Computed values

## HfZrO4 (space group Pc)
PBEsol results
volume of the conventional unit cell (12 atoms): 138.0 Å³
volume per atom: 11.50 Å³

## orthorhombic ZnHg₂Cd₂Se₅ (space group Imm2, no. 44)
r2SCAN results
volume of the conventional unit cell: 555.9 Å³
number of atoms in the cell: 20